First-principles data

BLYP gives CdI2-type TiCl2 (space group P-3m1, #164) (remark: it relaxed far from the starting structure; in its own antiferromagnetic order) a net magnetisation of 0.00 μB per formula unit.
r2SCAN+rVV10 gives columbite-(Mn) (MnNb2O6) a net magnetisation of 0.00 μB per formula unit.
optB88-vdW gives rhombohedral CrNiCo4Al2 (space group R-3m, #166) (remark: another spin order may be lower) a net magnetisation of 5.68 μB per formula unit.
HSE06 predicts that CsRuO2 (space group I-42d) has a net magnetisation of 0.00 μB per formula unit.
rev-vdW-DF2 gives MnOsSe2 (space group P-4m2) (remark: another spin order may be lower) a net magnetisation of 2.07 μB per formula unit.
HSE06+D3 predicts that hexagonal K3Sb has a net magnetisation of 0.00 μB per formula unit.
HSE06 gives rhombohedral FeAsF6 (space group R-3, #148) (remark: not the ground state) a net magnetisation of 5.00 μB per formula unit.
r2SCAN+rVV10 gives tetragonal BaMn2As2 (space group I4/mmm, #139) (remark: in its own antiferromagnetic order) a net magnetisation of 0.00 μB per formula unit.